DFT results

Calculations on Al3RhZr3Ge2 (space group P-62m) with DFT-r2SCAN yield a 4d orbital population per Zr atom (occupied states) of 3.1, a centroid of the occupied Zr 4d PDOS (EF = 0) of -2.53 eV, a 4d orbital population per Rh atom (occupied states) of 8.4, a centroid of the occupied Rh 4d PDOS (EF = 0) of -3.47 eV, a 3p orbital population per Al atom (occupied states) of 2.2 and a centroid of the occupied Al 3p PDOS (EF = 0) of -4.05 eV. With DFT-r2SCAN, we obtain for Ba2MoO4 (space group I4/mmm) a V/N of 15.7 Å3/atom. With DFT-r2SCAN, we obtain for TaNbWMn (space group P4mm) an Im ε_inter at ħω = 3 eV of 23 and an Im ε_inter at ħω = 5 eV of 16. Calculations on Al2AgSe4 (space group I-4) with r2SCAN+rVV10 yield a dNN(Al–Se) of 2.38 angstrom and a dNN(Ag–Se) of 2.61 angstrom. Calculations on BeZn2Se3 (space group Imm2) with DFT-HSE06 yield a calculated Eg^dir of 3.16 eV. Calculations on gamma-Rh2SrAs2 (+2.4% uniaxial strain along [001]) with DFT-HSE06 (remark: without LO-TO splitting) yield an ω_max(Γ) of 260 1/cm. Calculations on Cr8Ta3Ti (space group R3m) with DFT-r2SCAN yield a reflectance at 450 nm of 65 %, a reflectance at 550 nm of 66 %, a reflectance at 633 nm of 66 % and a reflectance at 650 nm of 66 %. Calculations on MnNbY2Si2 (space group P-4m2) with DFT-r2SCAN yield a D(EF) of 0.46 per eV per atom. With r2SCAN+U, we obtain for CoCu6O8 (space group Fm-3m) a reflectance at 450 nm of 26 %, a reflectance at 550 nm of 23 %, a reflectance at 633 nm of 15 % and a reflectance at 650 nm of 15 %. Calculations on Nd2SiO4Se (space group Pbcm) with DFT-r2SCAN yield a 4p orbital population per Se atom (occupied states) of 4.8 and a centre of gravity of the occupied Se 4p states with respect to the top of the valence band of -1.48 eV. With DFT-r2SCAN, we obtain for rhombohedral perovskite CuLaO3 a pressure dependence ∂νi/∂P of the highest-frequency vibration of 6.9 cm-1/GPa, a mode gamma of the highest-energy phonon of 2.04, a lowest mode Grüneisen parameter γi, excluding modes below 50 cm-1 of -1.18 and an elastic bulk modulus of 176 GPa. With DFT-r2SCAN, we obtain for BeCu2GeS4 (space group I-4) a modulus of rigidity of 45 GPa and a Young's modulus of 117 GPa. Calculations on a neutral Y vacancy in Y8Rh5C12 (space group C2/m) (site 4i at 0.45 0 0.71, Y-rich) with DFT-r2SCAN yield a formation energy before relaxation of 4.35 eV and a change in total magnetic moment of 0.0 μ_B. Calculations on GaAuV6 (space group C2/m) with DFT-r2SCAN yield a 4p orbital population per Ga atom (occupied states) of 2.8 and a centroid of the occupied Ga 4p PDOS (EF = 0) of -3.47 eV. Calculations on plumboselite (Pb3O5Se) with r2SCAN and r2SCAN+rVV10 yield a maximum Pockels coefficient r_max of 3.03 pm/V, a maximum electro-optic figure of merit n³r of 32.7 pm/V and a maximum n³r/ε with ε along the applied field of 1.53 pm/V. With HSE06+SOC, we obtain for free carriers (electrons) in rhombohedral YOF a (PF/τ)_max (300 K) of 19 ×10¹⁰ W/(m K² s), a (PF/τ)_max (600 K) of 35 ×10¹⁰ W/(m K² s) and a (PF/τ)_max (900 K) of 48 ×10¹⁰ W/(m K² s). With DFT-r2SCAN, we obtain for Rh6SrSi3As (space group P-6m2) a 4p orbital population per As atom (occupied states) of 3.3 and a centroid of the occupied As 4p PDOS (EF = 0) of -5.70 eV. Calculations on the 193Ir Mössbauer spectrum of LaIrPdSi2 (space group I-4m2) with DFT-r2SCAN yield an Ir IS vs. Ir metal of 0.05 mm/s. Calculations on ZnMn3F8 (space group C222) with r2SCAN+SOC yield a MAE per unit volume of 0.17 MJ/m³, a magnetocrystalline anisotropy energy of 0.063 meV per magnetic atom, an anisotropy field of 1.3 T, a hardness parameter κ of 1.40, a theoretical (BH)_max of 22 kJ/m³ and a spin magnetization of 0.33 T. With DFT-r2SCAN, we obtain for Sn2CuRhLa (space group P4/nmm) a 5d orbital population per La atom (occupied states) of 2.1, a centroid of the occupied La 5d PDOS (EF = 0) of -2.22 eV, a 4f orbital population per La atom (occupied states) of 0.2, a centroid of the occupied La 4f PDOS (EF = 0) of -1.51 eV, a 4d orbital population per Rh atom (occupied states) of 8.5 and a centroid of the occupied Rh 4d PDOS (EF = 0) of -2.36 eV. With r2SCAN+rVV10, we obtain for ordered W0.5Mo0.5Te2 (space group P-6m2) (at 600 K) a median vg of heat-carrying phonons along the κ_max direction of 1.8 km s⁻¹ and a median lifetime of heat-carrying phonons along the direction of highest thermal conductivity of 20 ps. Calculations on CrFeP2 (space group Pmn21) with DFT-r2SCAN yield a D(EF) of 0.33 per eV per atom. Calculations on Re2B3 (space group P63/mmc) with DFT-PBEsol yield a calculated band gap Eg of 0.00 eV. With DFT-r2SCAN, we obtain for the (110) surface plane of Au2InSb (space group P4/mmm) (5.6 Å film) (remark: doubtful) a density of states within about 0.2 eV of the Fermi energy of 0.421 states/eV per atom.